Simulation summary

formula & functional & remark & result \\
\hline
co-substituted Ni3Sn4 (Pd on 2/9 Ni sites, Sb on 2/12 Sn sites) & r2SCAN & - & volume change on formation from the elements -12.2 %; ΔH_f -0.284 eV/atom; energy relative to competing phases 0.020 eV/atom \\
NiSb3 with Fe on 2 of 8 Ni sites & r2SCAN & - & volume change on formation from the elements -9.60 %; ΔH_f -0.1016 eV/atom; energy relative to competing phases 0.0081 eV/atom \\
Au-alloyed Ni3Sn2 (Au site fraction 4/12 on the Ni sublattice) & r2SCAN & - & volume change on formation from the elements -10.86 %; ΔH_f -0.2010 eV/atom; energy relative to competing phases 0.0277 eV/atom \\
Pb-alloyed Fe3Sn (Pb site fraction 1/6 on the Sn sublattice) & r2SCAN & - & volume change on formation from the elements -9.68 %; ΔH_f 0.0749 eV/atom; energy relative to competing phases 0.0749 eV/atom \\
crystalline Pt2Al & r2SCAN & - & volume change on formation from the elements -5.70 %; ΔH_f -262.2 kJ/mol; energy relative to competing phases -6.0 kJ/mol \\
Cu5Sn4 with Pt on 6 of 15 Cu sites & r2SCAN & - & volume change on formation from the elements -7.20 %; ΔH_f -0.328 eV/atom; energy relative to competing phases 0.021 eV/atom \\
co-substituted Ni3Ga7 (Pt on 2/6 Ni sites, Bi on 7/14 Ga sites) & r2SCAN & it fails the test of stability & volume change on formation from the elements -8.11 %; ΔH_f -0.107 eV/atom; energy relative to competing phases 0.22 eV/atom \\
crystalline Cu2Sb & r2SCAN & - & volume change on formation from the elements -11.05 %; ΔH_f 8.58 kJ/mol; energy relative to competing phases 8.58 kJ/mol; tensile modulus 107.800 GPa; modulus of hydrostatic compression 101.8 GPa; G 40.7 GPa \\
co-substituted NiGa (Fe on 3/10 Ni sites, Bi on 2/10 Ga sites) & r2SCAN & it fails the test of stability & volume change on formation from the elements -13.91 %; ΔH_f -0.0668 eV/atom; energy relative to competing phases 0.2401 eV/atom \\
Co-alloyed FeSn (Co site fraction 1/12 on the Fe sublattice) & r2SCAN & - & volume change on formation from the elements -6.48 %; ΔH_f 0.00715 eV/atom; energy relative to competing phases 0.027 eV/atom \\
co-substituted CuSn (Co on 3/10 Cu sites, In on 1/10 Sn sites) & r2SCAN & - & volume change on formation from the elements -6.42 %; ΔH_f -0.0178 eV/atom; energy relative to competing phases 0.021 eV/atom \\
co-substituted Cu11Sb3 (Ag on 11/22 Cu sites, Zn on 3/6 Sb sites) & r2SCAN & it fails the test of stability & volume change on formation from the elements -4.68 %; ΔH_f 0.0513 eV/atom; energy relative to competing phases 0.075 eV/atom \\
crystalline Fe3Ga4 & r2SCAN & - & volume change on formation from the elements -14.2 %; ΔH_f -73.5 kJ/mol; energy relative to competing phases 1.54 kJ/mol; tensile modulus 157 GPa; modulus of hydrostatic compression 118 GPa; G 62 GPa \\
Pb-alloyed Au7Ga2 (Pb site fraction 1/6 on the Ga sublattice) & r2SCAN & it fails the test of stability & volume change on formation from the elements -3.64 %; ΔH_f -0.0545 eV/atom; energy relative to competing phases 0.0333 eV/atom \\
Cu5Sn4 & r2SCAN & - & volume change on formation from the elements -6.04 %; ΔH_f -25.38 kJ/mol; energy relative to competing phases 14.67 kJ/mol \\
Sb-alloyed Pd5In3 (Sb site fraction 1/12 on the In sublattice) & r2SCAN & - & volume change on formation from the elements -13.08 %; ΔH_f -0.5697 eV/atom; energy relative to competing phases 0.0073 eV/atom \\
co-substituted Au7In3 (Ag on 4/42 Au sites, Bi on 4/18 In sites) & r2SCAN & it fails the test of stability & volume change on formation from the elements -4.71 %; ΔH_f -0.1137 eV/atom; energy relative to competing phases 0.0188 eV/atom \\
In-alloyed Ni3Sn4 (In site fraction 6/12 on the Sn sublattice) & r2SCAN & - & volume change on formation from the elements -10.76 %; ΔH_f -0.2174 eV/atom; energy relative to competing phases 0.0224 eV/atom \\
Sb-alloyed Pt3Ga (Sb site fraction 4/8 on the Ga sublattice) & r2SCAN & - & volume change on formation from the elements -11.14 %; ΔH_f -0.3451 eV/atom; energy relative to competing phases 0.0133 eV/atom \\
Pb-alloyed NiSn (Pb site fraction 4/10 on the Sn sublattice) & r2SCAN & it fails the test of stability & volume change on formation from the elements -10.6 %; ΔH_f -0.131 eV/atom; energy relative to competing phases 0.069 eV/atom \\
Pd-alloyed CuBi (Pd site fraction 1/12 on the Cu sublattice) & r2SCAN & - & volume change on formation from the elements -7.19 %; ΔH_f 0.0557 eV/atom; energy relative to competing phases 0.081 eV/atom \\
PtIn & r2SCAN & - & volume change on formation from the elements -9.27 %; ΔH_f -110.2 kJ/mol; energy relative to competing phases 4.0 kJ/mol; tensile modulus 132 GPa; modulus of hydrostatic compression 146 GPa; G 49 GPa \\
Pd-alloyed Ni3In7 (Pd site fraction 2/6 on the Ni sublattice) & r2SCAN & - & volume change on formation from the elements -8.85 %; ΔH_f -0.274 eV/atom; energy relative to competing phases 0.0027 eV/atom \\
crystalline Ni2In & r2SCAN & - & volume change on formation from the elements -13.8 %; ΔH_f -2.994 kJ/mol; energy relative to competing phases 39 kJ/mol; tensile modulus 90.1 GPa; modulus of hydrostatic compression 155 GPa; G 32 GPa \\
Sb-alloyed NiAl (Sb site fraction 1/10 on the Al sublattice) & r2SCAN & it fails the test of stability & volume change on formation from the elements -13.4 %; ΔH_f -0.569 eV/atom; energy relative to competing phases 0.065 eV/atom \\
Sb-alloyed PtAl (Sb site fraction 1/12 on the Al sublattice) & r2SCAN & it fails the test of stability & volume change on formation from the elements -8.19 %; ΔH_f -0.997 eV/atom; energy relative to competing phases 0.064 eV/atom \\
Ag-alloyed Cu6Sn5 (Ag site fraction 4/12 on the Cu sublattice) & r2SCAN & - & volume change on formation from the elements -3.19 %; ΔH_f -0.00126 eV/atom; energy relative to competing phases 0.039 eV/atom \\
co-substituted CuSn (Co on 1/10 Cu sites, Al on 5/10 Sn sites) & r2SCAN & it fails the test of stability & volume change on formation from the elements -2.59 %; ΔH_f -0.0391 eV/atom; energy relative to competing phases 0.1645 eV/atom \\
crystalline Pd5Bi2 & r2SCAN & - & volume change on formation from the elements -14.8 %; ΔH_f -179.9 kJ/mol; energy relative to competing phases -5.60 kJ/mol; tensile modulus 79.9 GPa; modulus of hydrostatic compression 124 GPa; G 29 GPa \\
CuSn with Co on 1 of 10 Cu sites & r2SCAN & - & volume change on formation from the elements -5.83 %; ΔH_f -0.0443 eV/atom; energy relative to competing phases 0.0036 eV/atom \\
AuSn2 with In on 2 of 16 Sn sites & r2SCAN & - & volume change on formation from the elements 2.60 %; ΔH_f -0.175 eV/atom; energy relative to competing phases 0.015 eV/atom \\
In-alloyed Ni2Ga (In site fraction 4/8 on the Ga sublattice) & r2SCAN & it fails the test of stability & volume change on formation from the elements -15.0 %; ΔH_f -0.192 eV/atom; energy relative to competing phases 0.067 eV/atom \\